crystal  space group  system  functional  remark  result
Mg₃InSn₄  P4/mmm  -  r²SCAN  -  colour CIELAB (L*) 92; colour CIELAB (a*) 0.00; colour CIELAB (b*) 1; colour CIELAB (C*) 1
tetragonal ZnGeP₂ (110) covered by cubic AlP (110), fit 4  -  -  r2SCAN+rVV10  -  work of separation 1.20 J/m²; shortest distance across 2.21 Å; interface dipole -0.16 eV
La₂Hf₂O₅S₂  I4/mmm  -  r²SCAN  -  density 6.62 g/cm³; energy above competing phases -11 meV/atom; cohesive energy 7.15 eV/atom
ordered Sc₀.₂₅Al₀.₇₅N  P3m1  +1% biaxial strain in the (0001) plane  r²SCAN  -  lowest optical phonon at the zone centre (negative if imaginary) 128.9 cm⁻¹; mean lattice thermal conductivity at 300 K 88.78 W/(m K); lattice thermal conductivity across the c axis at 300 K 112.0 W/(m K); lattice thermal conductivity along the c axis at 300 K 42.35 W/(m K); mean lattice thermal conductivity at 300 K with a single isotope of each element 88.84 W/(m K)
DyTiO₃Cl  C2/m  valence-band holes  r2SCAN + spin-orbit coupling  -  highest power factor over relaxation time (300 K) 22 ×10¹⁰ W/(m K² s); highest power factor over relaxation time (600 K) 29 ×10¹⁰ W/(m K² s); highest power factor over relaxation time (900 K) 30 ×10¹⁰ W/(m K² s)
monoclinic ZrO2  P21/c  Al on Zr's site next to Sr on Zr's site  PBE0  -  binding energy (positive if they attract) (Al_Zr(-1) + Sr_Zr(-2) → Al_Zr–Sr_Zr(-3)) 0.24 eV
SrNi2As2  I4/mmm  -  r²SCAN  -  bulk modulus 66 GPa
cubic Rb₃AuO (110)/hexagonal GaN (112̄0) stack  -  -  r2SCAN+rVV10 with HSE06 band edges  -  valence offset (film less substrate) 2.56 eV; conduction offset (film less substrate) 0.336 eV
jimboite (Mn₃(BO₃)₂)  -  at 300 K  r2SCAN+U  -  lattice thermal conductivity within one 100 nm grain (a) 3.3 W/(m K); lattice thermal conductivity within one 100 nm grain (b) 3.4 W/(m K); lattice thermal conductivity within one 100 nm grain (c) 2.9 W/(m K)
MgSnP₁₄  Pnma  -  r²SCAN  -  cohesive energy 3.41 eV/atom; density 2.66 g/cm³; formation energy with spin-orbit coupling -0.135 eV/atom
LiSc4Ge4  Pnma  -  r2SCAN, harmonic  -  top of the phonon spectrum by r2SCAN 432 cm⁻¹; lowest phonon among the waves that double the cell (negative if imaginary) by r2SCAN 41 cm⁻¹; ratio of the lowest phonon gap's upper edge to its lower (1 if there is no gap) by r2SCAN 1.17; root-mean-square displacement of Ge along one axis at 0 K by r2SCAN 0.0414 Å; mean frequency of Ge's vibrations by r2SCAN 157 cm⁻¹; mean force constant of Ge by r2SCAN 121 N/m
Li₃In₂(PO₄)₃  R3̄  -  r²SCAN  -  elastic constant (C15) 6.6 GPa
SrPdH2  R-3m  -  r²SCAN  -  lowest optical phonon at the zone centre (negative if imaginary) 92.10 cm⁻¹
Pt₃Cu₄  R3  -  r²SCAN  -  formation energy -0.12 eV/atom
La6Bi3SbAs2  C2/m  -  r2SCAN+rVV10  metallic, and in good metals electrons carry most of the heat  bulk over shear modulus 1.70; longitudinal sound speed 3.85 km/s; transverse sound speed 2.21 km/s; mean sound speed 2.45 km/s; Debye temperature 226 K; minimum lattice thermal conductivity 0.44 W/(m K)
quaternary Heusler CrFeCoGa  -  -  r²SCAN  -  log moment slope with log volume 1.88; hydrostatic bulk modulus 132 GPa
Cs₂PdHg₂H₄  I4/mmm  -  r²SCAN  -  electron mass (in the ab plane) 0.73 m_e; electron mass (along c) 0.056 m_e
BiMnFeAmO₆  P2₁  -  r2SCAN+U  -  nearest neighbours (Mn–O) 1.90 Å; nearest neighbours (Fe–O) 2.01 Å; nearest neighbours (Bi–O) 2.28 Å; nearest neighbours (Am–O) 2.33 Å
HfNbMo₂  P4/mmm  -  r²SCAN  -  volume 17.4 Å³/atom
HfIrCu  Cmcm  -0.75% biaxial strain in the (010) plane  PBEsol  -  density of states within about 0.2 eV of the Fermi level 0.543 states/eV per atom; energy relative to the unstrained cell 1.608 meV/atom; mean in-plane stress, positive in tension -2.281 GPa
SrPtPuO₆  P3̄1c  -  r²SCAN  -  net magnetic moment 0.22 μB/atom
Pu₃PN₃  R3̄  -  r²SCAN  -  electron mass (in the ab plane) 4.2 m_e; electron mass (along c) 2.3 m_e
ordered AgGa₀.₅Al₀.₅Te₂  I4̄  -  r²SCAN  -  lattice thermal conductivity in its best direction at 300 K by the Boltzmann equation in r2SCAN 1.69 W/(m K)
KAuS  Cmcm  -  r2SCAN+rVV10 and r2SCAN  -  mean longitudinal polar phonon 18 meV